{"compound": "ZrRh3Ge2", "space_group": "P63/mmc", "system": "(10-10) surface, 11.0 Å film", "method": "MACE-MPA-0 (machine-learned potential)", "specific surface energy [J m⁻²]": 1.74}
{"compound": "Zn₅SSe₂Te₂", "space_group": "No. 119", "system": "(100) facet, film thickness 6.1 Å", "method": "r2SCAN+D4", "specific surface energy [J m⁻²]": 0.50}
{"compound": "Sc₃N", "space_group": "No. 182", "system": "(11-21) facet", "method": "r2SCAN", "specific surface energy [J m⁻²]": 1.35}
{"compound": "Au₂Sb₃Xe₂F₁₉", "space_group": "No. 2", "system": "(010) facet, top layer half a layer of F, then Xe", "method": "r2SCAN+rVV10", "specific surface energy [J m⁻²]": 0.27}
{"compound": "Sr₆Rh₂Ag", "space_group": "No. 162", "system": "(11-20) facet, film thickness 14.7 Å", "method": "BEEF-vdW", "remark": "doubtful: it includes the strain energy of another functional's geometry", "specific surface energy [J m⁻²]": 0.57}
{"compound": "YRh₃Si₂", "space_group": "No. 74", "system": "(011) facet", "method": "r2SCAN", "specific surface energy [J m⁻²]": 2.12}
{"compound": "LaCuSi", "space_group": "No. 194", "system": "(11-24) facet", "method": "r2SCAN", "specific surface energy [J m⁻²]": 1.18}
{"compound": "SrPt2CuGa", "space_group": "I-4m2", "system": "(100) surface, 4.2 Å film", "method": "r2SCAN+SOC", "remark": "doubtful: it includes the strain energy of another functional's geometry", "specific surface energy [J m⁻²]": 1.11}
{"compound": "ScSbTe₃", "space_group": "No. 62", "system": "(103) facet", "method": "r2SCAN+rVV10", "specific surface energy [J m⁻²]": 0.29}
{"compound": "Ba5Ag", "space_group": "P4/mmm", "system": "(110) surface, 5.9 Å film", "method": "PET-MAD-S 1.6 (machine-learned potential)", "specific surface energy [J m⁻²]": 0.31}
{"compound": "SiTe", "space_group": "Pnma", "system": "(101) surface", "method": "r2SCAN", "specific surface energy [J m⁻²]": 0.04}
{"compound": "Cs2PSe5", "space_group": "P-1", "system": "(001) surface, ending in Se over Cs", "method": "r2SCAN+rVV10", "specific surface energy [J m⁻²]": 0.37}